First-principles data

Compound; Symmetry; Functional; Remark; Magnetic moment [μB per formula unit]
F6MgSi; Fm-3m; r2SCAN; -; 0.00
MnPd3Zn4; P4/mmm; r2SCAN; -; 0.00
InNd2Te; R-3m; r²SCAN+rVV10; 4f moments left out; 0.00
Cs8HgIn10; P4/nnc; r2SCAN; -; 0.00
matlockite-type CeClO; -; PBEsol; -; 1.00
AsBaBiMn; I4/mmm; PBEsol; -; 0.00
Sr8In2Sn; Immm; r2SCAN; -; 1.4
CaInSn; P6_3mc; r2SCAN; -; 0.00
BiLiO6Te; P4_2nm; r²SCAN+rVV10; -; 0.00
tetragonal spinel Cr2NiO4; -; PBE+U; -; 4.00
CuGaBr4; I-4; r2SCAN; -; 0.00
O3Ru2; R-3c; HSE06; -; 0.00